r2SCAN meta-GGA predicts that LiFeF4 (space group P2/c) has a conventional cell volume (Z = 2) of 141.8 Å³ and a volume per atom of 11.82 Å³.